Computed values

crystal	case	method	remark	result
glassy TiO (atomic ratio Ti:O = 33.3:66.7)	substitutional osmium on the titanium site (Os(Ti)), mean over sites, Fermi level at the valence band's top, against hcp Os and ω-Ti	r2SCAN	the same calculation in HSE06 failed its lab check; a learned potential made the glass	E_f (q = +2) 4.53 eV; E_f (q = +1) 5.80 eV; E_f (q = 0) 7.85 eV; E_f (q = -1) 10.33 eV; E_f (q = -2) 12.99 eV
glassy AlHfO (atomic ratio Al:Hf:O = 25:12.5:62.5)	hydrogen in an interstitial position (H(i)), mean over sites, Fermi level at the valence band's top, against H2 molecules	r2SCAN	the same calculation in HSE06 failed its lab check; a learned potential made the glass	E_f (q = +1) -2.27 eV; E_f (q = 0) 2.04 eV; E_f (q = -1) 3.86 eV
glassy AlSiO (atomic ratio Al:Si:O = 25:12.5:62.5)	substitutional fluorine on the oxygen site (F(O)), mean over sites, Fermi level at the valence band's top, against F2 molecules and O2 molecules	HSE06	this method failed its lab check; a learned potential made the glass; HSE06 spreads holes too much in silica	E_f (q = +1) -2.32 eV; E_f (q = -1) 5.90 eV
glassy YO (atomic ratio Y:O = 40:60)	native oxygen interstitial (O(i)), mean over sites, Fermi level at the valence band's top, against O2 molecules	r2SCAN	the same calculation in HSE06 failed its lab check; a learned potential made the glass	E_f (q = +1) -0.29 eV; E_f (q = 0) -0.04 eV; E_f (q = -1) 0.99 eV; E_f (q = -2) 1.56 eV
glassy LaO (atomic ratio La:O = 40:60)	substitutional nickel on the lanthanum site (Ni(La)), mean over sites, Fermi level at the valence band's top, against fcc Ni and double hcp La	r2SCAN	the same calculation in HSE06 failed its lab check; a learned potential made the glass	E_f (q = +1) 6.51 eV; E_f (q = 0) 6.88 eV; E_f (q = -1) 8.09 eV; E_f (q = -2) 10.67 eV
fluorite-type calcium difluoride	fluorine Frenkel disorder (per pair)	r2SCAN	-	energy of formation as dissociated, fully charged defects 2.50 eV
amorphous ZnSnO3	N on O's site, mean over sites, Fermi level at the valence band's top, against N2 molecules and O2 molecules	HSE06	this method failed its lab check; a learned potential made the glass	E_f (q = +1) 2.90 eV; E_f (q = 0) 4.50 eV; E_f (q = -1) 6.26 eV
glassy AlMgO (atomic ratio Al:Mg:O = 28.6:14.3:57.1)	nitrogen in an interstitial position (N(i)), mean over sites, Fermi level at the valence band's top, against N2 molecules	r2SCAN	the same calculation in HSE06 failed its lab check; a learned potential made the glass	E_f (q = +1) 2.60 eV; E_f (q = 0) 3.96 eV; E_f (q = -1) 5.56 eV; E_f (q = -2) 7.90 eV; E_f (q = -3) 10.25 eV
amorphous Zr2Al2O7	Ti on Zr's site, mean over sites, Fermi level at the valence band's top, against ω-Ti and ω-Zr	r2SCAN	the same calculation in HSE06 failed its lab check; a learned potential made the glass	E_f (q = +1) 1.30 eV; E_f (q = 0) 1.39 eV; E_f (q = -1) 4.50 eV; E_f (q = -2) 8.58 eV
glassy AlN (atomic ratio Al:N = 50:50)	substitutional chlorine on the nitrogen site (Cl(N)), mean over sites, Fermi level at the valence band's top, against Cl2 molecules and N2 molecules	HSE06	this method failed its lab check in oxides; a learned potential made the glass	E_f (q = +2) -1.34 eV
glassy LaSiO (atomic ratio La:Si:O = 18.2:18.2:63.6)	substitutional niobium on the lanthanum site (Nb(La)), mean over sites, Fermi level at the valence band's top, against bcc Nb and double hcp La	r2SCAN	the same calculation in HSE06 failed its lab check; a learned potential made the glass	E_f (q = +2) -0.98 eV; E_f (q = +1) 1.67 eV; E_f (q = 0) 5.05 eV; E_f (q = -1) 9.12 eV